Simulation summary

Task: estimate the DFT (PBE) result for FeSb (P63/mmc, hexagonal) (remark: doubtful).
Answer: conventional cell volume (4 atoms) 68.40 Å³

Task: estimate the r2SCAN meta-GGA result for hcp Ru (P63/mmc, hexagonal).
Answer: volume of the conventional unit cell (2 atoms) 26.98 Å³

Task: estimate the PET-OMat-S+D3(BJ) (machine-learned potential) result for Zn3Cd2S3Se2 (R3m, rhombohedral).
Answer: cell volume (hexagonal axes, 30 atoms) 688.3 Å³ and volume per atom 22.94 Å³

Q: What does r2SCAN meta-GGA give for Si2ON2 (Pbcn)?
A: The unit-cell volume is 237.8 Å³ and the number of formula units Z is 4.

Q: What does HSE06+D3(BJ) give for C3H5Cl5NNb (Pna21, orthorhombic)?
A: The cell volume V (60 atoms) is 1026 Å³ and the volume per atom is 17.10 Å³.

Task: estimate the DFT-LDA result for HfSSe (P3m1).
Answer: unit cell volume 65.82 Å³ and number of atoms in the cell 3

Q: What does PET-MAD-S 1.6 (machine-learned potential) give for ZnMg2As2P4 (P-42m, tetragonal)?
A: The unit-cell volume (Z = 1) is 191.7 Å³.

Task: estimate the DFT (PBE) result for DyFePd (Pnma).
Answer: volume of the conventional unit cell 229.2 Å³, number of atoms in the cell 12 and volume per atom 19.10 Å³

Q: What does r2SCAN meta-GGA give for Nd2Ni2Sn (Immm)?
A: The unit-cell volume is 213.5 Å³ and the number of formula units Z is 2.

Q: What does r2SCAN meta-GGA give for Ru3CuSr4O12 (Im-3m, cubic)?
A: The unit cell volume is 486.0 Å³ and the number of atoms in the cell is 40.

Task: estimate the r2SCAN meta-GGA result for Ru3Re (P63/mmc, hexagonal).
Answer: conventional cell volume (Z = 2) 110.0 Å³

Q: What does r2SCAN meta-GGA give for Pd12FeSc3 (P4/mmm, tetragonal)?
A: The conventional cell volume is 245.8 Å³, the number of formula units Z is 1 and the volume per atom is 15.36 Å³.

Task: estimate the r2SCAN meta-GGA result for Al9Rh3Nd2 (Cmcm, orthorhombic).
Answer: unit cell volume 955.4 Å³ and number of formula units Z 4

Q: What does r2SCAN meta-GGA give for In3Al2P2N2As (Pm)?
A: The unit cell volume (20 atoms) is 389.7 Å³.

Task: estimate the DFT-LDA result for Mo2S3Se (P3m1, trigonal).
Answer: cell volume 105.2 Å³, number of atoms in the cell 6 and volume per atom 17.54 Å³

Task: estimate the r²SCAN+rVV10 result for LiCaC2N (Cm).
Answer: conventional cell volume 123.5 Å³ and number of formula units Z 2